Simulation summary

When CdZn2Ga intermetallic (space group P4/mmm, No. 123) (lattice fixed to that of AuZn2Ga) is calculated with r2SCAN, the mean distance to the nearest neighbour is 2.541 Å and the mean distance from the Cd site to its 10 nearest neighbours is 2.776 Å.

We ran HSE06 with spin-orbit coupling where it matters, at 300 K on Ag2MgSiS4 (space group Pc, No. 7) (carriers: holes) and found that its density-of-states mass of the holes in HSE06 is 1.35 mₑ.

We ran r2SCAN on Sr4AuGa3 intermetallic (space group Pmm2, No. 25) and found that its interband ε2 (3 eV) is 5.7 and its interband ε2 (5 eV) is 5.0.

When the (001) surface plane of barium gold germanide (BaAu3Ge) (space group P4/nmm, No. 129) (Au-terminated, with 2 Ba beneath) is calculated with r2SCAN, the work function is 3.25 eV.

We ran r2SCAN with HSE06 band edges on Li on Mg's site in Mg3BN3 (space group P63/mmc) (site 4f at 1/3 2/3 0.12) (remark: further charges may be stable) and found that its emission width at 300 K (electron capture at charge 0) is 0.50 eV.

When yttrium hafnium boride (YHfB4) (space group P6/mmm, No. 191) (1/1 superlattice) is calculated with SCAN, the density of states within about 0.4 eV of the Fermi level is 0.213 states/eV per atom.

When a ZnSb2O6(100) [P4_2/mnm]/BaSnO3(100) [Pm-3m] stack is calculated with r2SCAN+rVV10, the work of separation is 1.32 J/m², the shortest distance across is 1.90 Å and the interface dipole is 1.44 eV.

When hole transport in calcium zirconium oxide (Ca6ZrO8) (space group Fm-3m, No. 225) is calculated with r2SCAN with spin–orbit coupling (remark: The holes are so heavy that they may hop rather than move in bands, which the calculation assumes), the Seebeck coefficient at 300 K (doping 1e+18 per cm³) is 794 μV/K, the Seebeck coefficient at 300 K (doping 1e+19 per cm³) is 596 μV/K, the Seebeck coefficient at 300 K (doping 1e+20 per cm³) is 398 μV/K and the Seebeck coefficient at 300 K (doping 1e+21 per cm³) is 207 μV/K.